MoNa5O4N (space group Cmcm, #63), positive charge carriers (holes); r2SCAN with spin–orbit coupling (remark: The holes are so heavy that they may hop rather than move in bands, which the calculation assumes); highest power factor over relaxation time (300 K) 4.5 ×10¹⁰ W/(m K² s); highest power factor over relaxation time (600 K) 7.4 ×10¹⁰ W/(m K² s); highest power factor over relaxation time (900 K) 9.5 ×10¹⁰ W/(m K² s)
CsHoS2 (space group R-3m), holes; DFT-HSE06; highest power factor over relaxation time (300 K) 11 ×10¹⁰ W/(m K² s); highest power factor over relaxation time (600 K) 33 ×10¹⁰ W/(m K² s); highest power factor over relaxation time (900 K) 58 ×10¹⁰ W/(m K² s)
Mg(H2PO4)2·2H2O (space group P2_1/c, #14), positive charge carriers (holes); HSE06 with spin–orbit coupling (remark: The holes are so heavy that they may hop rather than move in bands, which the calculation assumes); highest power factor over relaxation time (300 K) 6.1 ×10¹⁰ W/(m K² s); highest power factor over relaxation time (600 K) 5.3 ×10¹⁰ W/(m K² s); highest power factor over relaxation time (900 K) 4.4 ×10¹⁰ W/(m K² s)
cadmium orthoborate (Cd3(BO3)2) (space group Pnnm, #58), conduction electrons; HSE06 with spin–orbit coupling; highest power factor over relaxation time (300 K) 2.6 ×10¹⁰ W/(m K² s); highest power factor over relaxation time (600 K) 7.2 ×10¹⁰ W/(m K² s); highest power factor over relaxation time (900 K) 13 ×10¹⁰ W/(m K² s)
ZnBaAsF (space group P4/nmm, #129), positive charge carriers (holes); HSE06 with spin–orbit coupling; highest power factor over relaxation time (300 K) 8.8 ×10¹⁰ W/(m K² s); highest power factor over relaxation time (600 K) 26 ×10¹⁰ W/(m K² s); highest power factor over relaxation time (900 K) 44 ×10¹⁰ W/(m K² s)
GaAl2(PO4)3 (space group C2), holes; HSE06 with spin–orbit coupling (remark: The holes are so heavy that they may hop rather than move in bands, which the calculation assumes); highest power factor over relaxation time (300 K) 9.1 ×10¹⁰ W/(m K² s)
GaZn2AgS4 (space group I-42m, #121), positive charge carriers (holes); r2SCAN with spin–orbit coupling; highest power factor over relaxation time (300 K) 21 ×10¹⁰ W/(m K² s); highest power factor over relaxation time (600 K) 46 ×10¹⁰ W/(m K² s); highest power factor over relaxation time (900 K) 59 ×10¹⁰ W/(m K² s)
Ca2MgBiSb (space group Cmc21), holes; r2SCAN with spin–orbit coupling (remark: The undoped crystal's own electrons and holes change the coefficient by 10 μV/K or more up to 10¹⁹ per cm³ at 600 K and up to 10¹⁹ at 900 K, and the second set's often at heavier doping and lower temperature too. Those values hang on the gap, and on giving electrons and holes the same relaxation time. r2SCAN usually makes a gap too narrow. HSE06 gives these bands a gap of 0.35 eV); highest power factor over relaxation time (300 K) 2.2 ×10¹⁰ W/(m K² s); highest power factor over relaxation time (600 K) 8.0 ×10¹⁰ W/(m K² s); highest power factor over relaxation time (900 K) 16 ×10¹⁰ W/(m K² s)
SrYCuTeS2 (space group Cmcm), holes; r2SCAN with spin–orbit coupling (remark: The undoped crystal's own electrons and holes change the coefficient by 10 μV/K or more up to 10¹⁸ per cm³ at 900 K, and the second set's often at heavier doping and lower temperature too. Those values hang on the gap, and on giving electrons and holes the same relaxation time. r2SCAN usually makes a gap too narrow. HSE06 gives these bands a gap of 1.42 eV); highest power factor over relaxation time (300 K) 9.8 ×10¹⁰ W/(m K² s); highest power factor over relaxation time (600 K) 18 ×10¹⁰ W/(m K² s); highest power factor over relaxation time (900 K) 25 ×10¹⁰ W/(m K² s)
SrMgSi (space group Pnma), holes; HSE06 with spin–orbit coupling; highest power factor over relaxation time (300 K) 7.7 ×10¹⁰ W/(m K² s); highest power factor over relaxation time (600 K) 23 ×10¹⁰ W/(m K² s); highest power factor over relaxation time (900 K) 38 ×10¹⁰ W/(m K² s)
Si2Te (space group Cmcm, #63), positive charge carriers (holes); r2SCAN with spin–orbit coupling (remark: The undoped crystal's own electrons and holes change the coefficient by 10 μV/K or more up to 10²⁰ per cm³ at 300 K, up to 10²⁰ at 600 K and up to 10²⁰ at 900 K, and the second set's often at heavier doping and lower temperature too. Those values, of which some even have their sign reversed, hang on the overlap, and on giving electrons and holes the same relaxation time. r2SCAN can close a real gap. HSE06 gives these bands a gap of 0.05 eV); highest power factor over relaxation time (300 K) 3.8 ×10¹⁰ W/(m K² s); highest power factor over relaxation time (600 K) 12 ×10¹⁰ W/(m K² s); highest power factor over relaxation time (900 K) 21 ×10¹⁰ W/(m K² s)
TaLu3O7 (space group C222_1, #20), positive charge carriers (holes); r2SCAN with spin–orbit coupling; highest power factor over relaxation time (300 K) 11 ×10¹⁰ W/(m K² s); highest power factor over relaxation time (600 K) 21 ×10¹⁰ W/(m K² s); highest power factor over relaxation time (900 K) 24 ×10¹⁰ W/(m K² s)